We ran r2SCAN+rVV10 with HSE06 band edges on In_Cd in ordered Mg0.25Hg0.25Cd0.5Se [No. 121] (remark: further charges may be stable) and found that its E(+/0) - E_VBM is 1.59 eV and its E_CBM - E(+/0) is 0.01 eV.

We ran r2SCAN with HSE06 band edges on Al_Zn in ZnP2S6 [No. 15] and found that its E(+/-) - E_VBM is 1.77 eV and its E_CBM - E(+/-) is 1.27 eV.

When V_Cd in CdSiSb2 [No. 122] is calculated with r2SCAN+rVV10 with HSE06 band edges, the E(0/-) - E_VBM is 0.01 eV, the E_CBM - E(0/-) is 0.93 eV, the E(-/2-) - E_VBM is 0.05 eV and the E_CBM - E(-/2-) is 0.89 eV.

We ran r2SCAN+rVV10 with HSE06 band edges on H_i in Mg2CdTe3 [No. 9] and found that its E(+/-) - E_VBM is 1.25 eV and its E_CBM - E(+/-) is 1.46 eV.

When the Ga_i–B_Ga complex in GaN (gallium nitride) is calculated with hybrid DFT (HSE06) (remark: B_Ga–Ga_i(+3) has rearranged away from the named sites), the E(3+/+) - E_VBM is 1.90 eV and the E_CBM - E(3+/+) is 1.30 eV.

When N_O in BaMgTe2O7 [No. 40] (crystallographic site 4b, atomic coordinates (0.25, 0.49, 0.96)) is calculated with DD-RSH-CAM, the E(3+/2+) - E_VBM is 1.92 eV, the E_CBM - E(3+/2+) is 3.38 eV, the E(2+/+) - E_VBM is 2.04 eV, the E_CBM - E(2+/+) is 3.26 eV, the E(+/0) - E_VBM is 2.43 eV and the E_CBM - E(+/0) is 2.87 eV.

When Cl_i in Ca(OH)Cl (calcium hydroxychloride) [No. 186] is calculated with hybrid DFT (HSE06), the E(+/0) - E_VBM is 2.08 eV, the E_CBM - E(+/0) is 4.82 eV, the E(0/-) - E_VBM is 2.09 eV and the E_CBM - E(0/-) is 4.80 eV.

We ran r2SCAN with HSE06 band edges on Pb_Bi in Bi2W2O9 [No. 60] and found that its E(+/-) - E_VBM is 1.14 eV and its E_CBM - E(+/-) is 2.43 eV.

When Si_i in δ-strontium metasilicate is calculated with r2SCAN with HSE06 band edges, the E(0/-) - E_VBM is 4.39 eV, the E_CBM - E(0/-) is 1.80 eV, the E(-/2-) - E_VBM is 5.61 eV and the E_CBM - E(-/2-) is 0.58 eV.

When Li_Ca in Ca2TiO4 [No. 62] (crystallographic site 4a located at 0, 0, 0) is calculated with r2SCAN with HSE06 band edges (remark: further charges may be stable), the E(0/-) - E_VBM is 1.45 eV and the E_CBM - E(0/-) is 4.38 eV.

We ran r2SCAN with HSE06 band edges on N on S's site in alpha-YSF [P4/nmm] and found that its E(2+/+) - E_VBM is 0.75 eV, its E_CBM - E(2+/+) is 1.53 eV, its E(+/-) - E_VBM is 0.89 eV and its E_CBM - E(+/-) is 1.39 eV.

We ran r2SCAN+rVV10 with HSE06 band edges on Be_Al in MgInAlTe4 [No. 82] and found that its E(0/-) - E_VBM is 0.11 eV and its E_CBM - E(0/-) is 2.07 eV.

We ran DFT (r2SCAN) on the Li_i–V_Si complex in α-quartz silica (remark: the host may rearrange around v_Si–Li_i(0); the host may rearrange around v_Si–Li_i(-1)) and found that its E(0/-) - E_VBM is 1.94 eV.

We ran hybrid DFT (HSE06) on B_Si in 27R-silicon carbide (crystallographic site 3a located at 0, 0, 0.44) (remark: further charges may be stable) and found that its E(0/-) - E_VBM is 0.40 eV and its E_CBM - E(0/-) is 2.52 eV. In experiments on SiC (6H, P63mc), the defect level above the valence band is 723 meV (for B, acceptor, cubic site c1). In experiments on SiC (phase not stated), the defect level above the valence band is 350 meV, or 0.35 eV (for B, acceptor, activation energy at low doping).

We ran DFT (r2SCAN) on the Ga_Al–Ca_Al complex in sapphire (alumina) (remark: some electrons of Ca_Al–Ga_Al(-3) may be the host's own) and found that its E(-/3-) - E_VBM is 7.02 eV.

We ran r2SCAN+rVV10 with HSE06 band edges on Sb_Te in NaPrTe2 [No. 227] (remark: further charges may be stable; 4f levels left out) and found that its E(0/-) - E_VBM is 0.67 eV and its E_CBM - E(0/-) is 0.95 eV.